[r2SCAN] Nb5Ru6Al (Immm): Drude plasma energy ħΩ_p = 3.78 eV, Fermi-surface rms average of vF = 3.27 ×10⁵ m/s, ρ0 × λ = 12.7 ×10⁻¹⁶ Ω m², lowest free-carrier plasma energy = 2.52 eV, maximum plasma energy ħω_p = 4.53 eV, product of resistivity and electron mean free path along the most favourable axis = 9.05 ×10⁻¹⁶ Ω m²
[r2SCAN] LiEu2(CN2)Br3 (Fd-3m): maximum phonon wavenumber = 2125 cm-1, average phonon wavenumber = 291 cm-1, Debye temperature from the mean lattice vibrational frequency = 559 K, width of the widest forbidden frequency range between phonon bands = 752 cm-1, ZPVE = 54.2 meV/atom, heat capacity per unit mass at constant volume and 298 K = 0.323 kJ/(kg K)
[HSE06] Li3TaO4 (P2/c), (11-1)-oriented surface, top layer Li2O, then LiO, 2 O, LiTa, 2 O, Ta and LiO, from the bulk band edges: surface electron affinity (EA) = 1.1 eV
[r2SCAN] RhInSn (I4/mmm): partial DOS of Rh 4d states at EF per eV and Rh atom = 0.63, partial DOS of In 5s states at EF per eV and In atom = 0.084, partial DOS of In 5p states at EF per eV and In atom = 0.37, partial DOS of Sn 5s states at EF per eV and Sn atom = 0.17, partial DOS of Sn 5p states at EF per eV and Sn atom = 0.27
[PBEsol+D3] CaClI (C2/m), [001] axis strained uniaxially by +1.5%: wavenumber of the lowest-lying optical phonon at the Brillouin zone centre (negative if imaginary) = 34.29 cm-1
[r2SCAN] Pt5InSi (P4/mmm), (111)-oriented surface: WF = 4.9 eV
[r2SCAN+rVV10 and r2SCAN] YAgBi2S5 (Cmc21): maximum longitudinal piezoelectric modulus e = 1.72 C/m², magnitude of the hydrostatic piezoelectric coefficient dh = 11.2 pC/N, maximum longitudinal piezoelectric voltage coefficient g33* = 231 mV m/N, max. thickness-mode k² = 13.9 %, largest squared electromechanical coupling factor for thickness-shear vibration = 73.8 %
[r2SCAN+rVV10 with HSE06 band edges] α-MoO3, N_O, 4c site (0.23, 0.25, 0.03) (remark: further charges may be stable): N_unpaired (q = +3) = 0.00, N_unpaired (q = +2) = 1, N_unpaired (q = +1) = 0.00, N_unpaired (q = -1) = 0.00
[r2SCAN] Nb (P63/mmc), Ta_Nb (16-fold site), 1/36 substitution: D(E) averaged from about 0.4 eV below to about 0.4 eV above EF = 0.799 states/eV per atom
[LDA (VWN)] BaMg2Co (Cmcm): net spin moment = 0.0 Bohr magnetons per atom
[HSE06] CoCuAl3 (R3m), (11-20)-oriented surface, 8.2 Å thick film: theoretical E_gap = 0.0 eV
[r2SCAN+U] Na2GaCrF8 (Cmmm): formation energy = -3.0 eV atom⁻¹
[r2SCAN with spin–orbit coupling] HfZr3Fe8 (R3m): orbital moment μL of Hf for spins parallel to the c axis = -0.028 μB
[r2SCAN] ScNiPdAu (I-4m2): mean Bader effective charge QB of Sc = 1.63 e, mean Bader effective charge QB of Ni = -0.20 e, mean Bader effective charge QB of Pd = -0.62 e, mean Bader effective charge QB of Au = -0.81 e
[r2SCAN+U] NiInO3 (Pnma): Vzz at the Ni nucleus = 0.55 ×10²¹ V/m², quadrupole asymmetry parameter for nickel = 0.72, magnitude of CQ(Ni) = 2.15 MHz, highest Ni NQR frequency = 1.17 MHz, Vzz at the In nucleus = -8.31 ×10²¹ V/m², quadrupole asymmetry parameter for indium = 0.95
[r2SCAN] YZrNi4 (F-43m): density of electronic states at εF = 0.74 per eV per atom
[r2SCAN] K2PuO4(O2) (C2/m): O–O nearest-neighbor distance = 1.33 Å, shortest Pu–O bond length = 1.85 Å, shortest K–O bond length = 2.71 Å
[GFN1-xTB (tight binding)] SbGa3P2As2 (Cm): G_VRH = 30.84 GPa, Young's modulus (Voigt–Reuss–Hill average) = 79.29 GPa, ν_VRH = 0.286, speed of sound (longitudinal, polycrystalline) = 4.478 km s⁻¹, speed of sound (shear waves, polycrystal) = 2.453 km s⁻¹, Debye temperature ΘD from the average sound velocity = 290.7 K
[r2SCAN with HSE06 band edges] YPS4 (I41/acd), Ce on Y's site, site 8b at 0 0.25 0.12, in the growth that favours it most: E_form (EF at midgap) = 0.21 eV
[PBEsol] La2TeO6 (P212121): mean specific surface energy of the Wulff polyhedron = 0.95 J/m^2, largest {hkl} Wulff area fraction = 24 %, equilibrium crystal shape (ECS) flatness = 1.01, equilibrium crystal shape (ECS) elongation = 1.06, sphericity of the equilibrium crystal shape = 0.94, formation energy at a particle size of 5 nm = -2.465 eV atom⁻¹
[r2SCAN] SrCu2O2 (I41/amd): one-dimensional rms displacement of Sr atoms at 0 K = 0.043 Å, one-dimensional rms displacement of Cu atoms at 0 K = 0.050 Å, one-dimensional rms displacement of O atoms at 0 K = 0.063 Å
[SOGGA] ZnHgSTe (Pmm2): formation energy = -0.3 eV atom⁻¹
[r2SCAN+rVV10] SrTeS3 (Pna21): B/G = 2.25, longitudinal sound velocity = 3.63 km s⁻¹, transverse speed of sound = 1.92 km s⁻¹, Debye velocity = 2.14 km s⁻¹, Debye temperature = 214 K, κ_min = 0.47 W/m·K
[r2SCAN] Ba2YTaO6 (Fm-3m), r2SCAN+rVV10 optimized structure (remark: of the electrons alone, at long wavelengths): n = 2.06, linear birefringence = 0.000
[r2SCAN] SmCo3B2 (P6/mmm): mean Bader effective charge QB of Sm = 1.42 e, mean Bader effective charge QB of Co = -0.14 e, mean Bader effective charge QB of B = -0.50 e
[r2SCAN] CuInCrS4 (Imma): Vzz at the Cu nucleus = -2.72 ×10²¹ V/m², quadrupole asymmetry parameter for copper = 0.33, magnitude of CQ(Cu) = 14.5 MHz, highest Cu NQR frequency = 7.37 MHz, Vzz at the In nucleus = 1.61 ×10²¹ V/m², quadrupole asymmetry parameter for indium = 0.55
[r2SCAN+rVV10 with HSE06 band edges] MoSe2 (0001)/Cu3TaTe4 (110) heterostructure: valence band step from Cu3TaTe4 to MoSe2 = -0.83 eV, conduction band step from Cu3TaTe4 to MoSe2 = -1.06 eV
[HSE06+D3] In4Ga2Te3Se3 (P3m1): theoretical E_gap = 1.0 eV
[HSE06] AlVO4 (P-1), Si_V, lattice site 2i, frac. coords [0.2, 0.1, 0.84] (remark: further charges may be stable): trap level Et − Ev (0/+) = 0.55 eV, trap depth Ec − Et (0/+) = 4.16 eV, trap level Et − Ev (-/0) = 1.28 eV, trap depth Ec − Et (-/0) = 3.44 eV
[r2SCAN] VFe4Pd15 (P4/mmm): atomic volume = 14 A^3/atom
[r2SCAN+U] BiCoO(AsO4) (P-1): hole effective mass at 13° from the b axis = 4.5 m_e, valence-band hole effective mass at an angle of 30° to a = 8.4 m_e, m* of holes at 24° from the normal to (001) = 12 m_e
[r2SCAN] BiMgTaO6 (P42nm): bulk elastic modulus = 162 GPa